DFT results

We ran SevenNet-l3i5+D3(BJ) (machine-learned potential) on YCd2AsO6 [No. 146] and found that its cell volume V (hexagonal axes) is 373.7 Å³ and its number of formula units Z is 3.

When Sb4SeS3I4 [No. 6] is calculated with PBE+D3(BJ), the cell volume V is 351.7 Å³ and the number of atoms in the cell is 12.

We ran DFT-r2SCAN on Ag2CuZrF8 [No. 2] and found that its cell volume V (12 atoms) is 169.3 Å³ and its volume per atom is 14.11 Å³.

We ran PET-OMat-S (machine-learned potential) on SbNbTe5 [No. 6] and found that its cell volume V (Z = 1) is 362.4 Å³.

We ran r2SCAN+D3(BJ) on HfSTe [No. 6] and found that its cell volume V (Z = 4) is 324.5 Å³.

When YRu2RhB [P4/mmm] is calculated with DFT-r2SCAN, the cell volume V (Z = 1) is 72.80 Å³.

When MnWN2 [No. 194] is calculated with DFT-r2SCAN (remark: doubtful), the cell volume V is 82.79 Å³ and the number of formula units Z is 2.

When NiMn2VO6 [No. 1] is calculated with r2SCAN+U+rVV10, the cell volume V is 98.90 Å³ and the number of formula units Z is 1.